| compound | symmetry | method | site moments (U) [μB] | site moments (Co) [μB] | site moments (Ge) [μB] |
|---|---|---|---|---|---|
| UCoGe | Pnma | DFT (r2SCAN) | 2.02 | -1.38 | -0.07 |